First-principles data

Within r2SCAN with HSE06 band edges, a vacant lanthanum site (Va_{La}) in LaCN₂Cl (P2₁/m, #11) is found to have a (-1/+1) transition level above the valence band of 0.65 eV, a (-1/+1) transition level below the conduction band of 4.01 eV, a (-3/-2) triple acceptor level above the valence band of 1.76 eV and a (-3/-2) triple acceptor level below the conduction band of 2.90 eV.

Within r2SCAN with HSE06 band edges, beryllium replacing aluminum (Be_{Al}) in rhombohedral AlF₃ (remark: further charges may be stable) is found to have a (-1/0) acceptor level above the valence band of 3.73 eV and a (-1/0) acceptor level below the conduction band of 6.78 eV.

A silicon self-interstitial (Siᵢ) in wollastonite-2M (CaSiO₃) was studied in HSE06, where its (+2/+4) transition level above the valence band equals 2.60 eV, its (+2/+4) transition level below the conduction band equals 4.11 eV, its (0/+2) transition level above the valence band equals 4.74 eV, its (0/+2) transition level below the conduction band equals 1.97 eV, its (-1/0) acceptor level above the valence band equals 5.10 eV and its (-1/0) acceptor level below the conduction band equals 1.61 eV.

An oxygen self-interstitial (Oᵢ) in Ti₇Zr₅O₂₄ (Pc, #7) was studied in r2SCAN with HSE06 band edges, where its (+3/+4) transition level above the valence band equals 0.56 eV, its (+3/+4) transition level below the conduction band equals 4.28 eV, its (+2/+3) triple donor level above the valence band equals 0.63 eV, its (+2/+3) triple donor level below the conduction band equals 4.21 eV, its (+1/+2) double donor level above the valence band equals 1.08 eV and its (+1/+2) double donor level below the conduction band equals 3.76 eV.

Within HSE06, Sn on Zn's site in Zn2Sn2As3N (C2) (remark: further charges may be stable) is found to have a (+1/+2) double donor level above the valence band of 0.27 eV, a (+1/+2) double donor level below the conduction band of 0.01 eV, a (0/+1) donor level above the valence band of 0.28 eV and a (0/+1) donor level below the conduction band of 0.00 eV.

Within HSE06, the titanium-yttrium pair (Ti_{Hf}–Y_{Hf}) in ferroelectric orthorhombic HfO₂ (remark: the host may rearrange around Ti_Hf–Y_Hf(+1)) is found to have a (0/+1) donor level above the valence band of 0.59 eV and a (0/+1) donor level below the conduction band of 5.49 eV.

Within r2SCAN, the carbon-tin pair (C_{O}–Sn_{In}) in c-In₂O₃ (remark: C_O–Sn_In(+7) has rearranged away from the named sites; C_O–Sn_In(+7) may not be converged; C_O–Sn_In(+5) may not be converged) is found to have a (+5/+7) transition level above the valence band of -0.34 eV.

Lead replacing bismuth (Pb_{Bi}) in tetradymite-type Bi₂TeSe₂ was studied in r2SCAN+rVV10 with HSE06 band edges, where its (-1/0) acceptor level above the valence band equals 0.00 eV and its (-1/0) acceptor level below the conduction band equals 1.19 eV.

Within HSE06, a vacant zinc site (Va_{Zn}) in orthorhombic ZnSiN₂ (remark: further charges may be stable) is found to have a (-2/-1) double acceptor level above the valence band of 1.58 eV and a (-2/-1) double acceptor level below the conduction band of 3.26 eV.

Te on Sb's site in alpha-AgSbS2 (C2/c) was studied in HSE06, where its (-1/+1) transition level above the valence band equals 1.12 eV and its (-1/+1) transition level below the conduction band equals 1.00 eV.

Within r2SCAN with HSE06 band edges, a substitutional tellurium dopant (Te_{Si}) in diamond cubic Si (Fd3̄m, #227) (remark: further charges may be stable) is found to have a (+1/+2) double donor level above the valence band of 0.65 eV and a (+1/+2) double donor level below the conduction band of 0.50 eV. In the lab, Si (Fd-3m) shows a defect level above the valence band of 0.73 eV (for Te, double donor, Te+/Te2+ (A-center), optical threshold, approximate, photo-ESR) and a defect level below the conduction band of 410.8 meV (single crystal, for Te, double donor, +/2+, isolated tetrahedral, 1s(A1) ground state).

Zn on Si's site in Zn2SiO4-III (Pnma) was studied in r2SCAN with HSE06 band edges (remark: further charges may be stable), where its (-2/-1) double acceptor level above the valence band equals 3.20 eV and its (-2/-1) double acceptor level below the conduction band equals 1.51 eV.

Bi vacancy in Bi5O7(NO3) (P21/c) (site 4e at 0.3 0.56 0.41) was studied in r2SCAN with HSE06 band edges, where its (+1/+2) double donor level above the valence band equals 0.96 eV, its (+1/+2) double donor level below the conduction band equals 2.95 eV, its (0/+1) donor level above the valence band equals 1.12 eV, its (0/+1) donor level below the conduction band equals 2.80 eV, its (-1/0) acceptor level above the valence band equals 1.67 eV and its (-1/0) acceptor level below the conduction band equals 2.25 eV.

Nitrogen replacing oxygen (N_{O}) in X1-Lu₂SiO₅ (4e Wyckoff site, (x, y, z) = (0.29, 0.06, 0.3)) was studied in HSE06, where its (0/+1) donor level above the valence band equals 1.25 eV, its (0/+1) donor level below the conduction band equals 5.10 eV, its (-1/0) acceptor level above the valence band equals 2.22 eV and its (-1/0) acceptor level below the conduction band equals 4.13 eV.

Within DD-RSH-CAM, a sulfur self-interstitial (Sᵢ) in rock-salt SrS is found to have a (+1/+2) double donor level above the valence band of 0.52 eV, a (+1/+2) double donor level below the conduction band of 3.75 eV, a (0/+1) donor level above the valence band of 0.68 eV, a (0/+1) donor level below the conduction band of 3.59 eV, a (-2/0) transition level above the valence band of 3.94 eV and a (-2/0) transition level below the conduction band of 0.33 eV.

Within r2SCAN, Cl on C's site next to P on Si's site in 4H-SiC (P63mc) is found to have a (+2/+3) triple donor level above the valence band of 0.44 eV, a (+1/+2) double donor level above the valence band of 1.78 eV, a (0/+1) donor level above the valence band of 2.12 eV and a (-1/0) acceptor level above the valence band of 2.63 eV.